DFT results

Calculations on Ga$_2$AlCrO$_6$ (R3) with r2SCAN+U yield a c$_V$(298 K) of 0.558 J/g·K.
With DFT (r2SCAN), we obtain for tetragonal YOF a c$_V$(298 K) of 0.499 J/g·K.
Calculations on Ca$_2$BiH (P4/nmm) with DFT (r2SCAN) yield a c$_V$(298 K) of 0.277 J/g·K.
Calculations on AgC$_3$N$_2$H$_6$S (P$\bar{1}$) with r2SCAN+rVV10 yield a c$_V$(298 K) of 0.685 J/g·K.
Calculations on beta-HfF$_4$ with DFT (r2SCAN) yield a c$_V$(298 K) of 0.405 J/g·K.
Calculations on LiMnO2 (Pmmn) with r2SCAN+U yield a c$_V$(298 K) of 0.812 J/g·K.
Calculations on Mg$_2$Cr$_3$TiS$_8$ (R$\bar{3}$m) with DFT (r2SCAN) yield a c$_V$(298 K) of 0.603 J/g·K.
Calculations on BaZnMnTe$_3$ (Cmcm) with r2SCAN+rVV10 yield a c$_V$(298 K) of 0.228 J/g·K.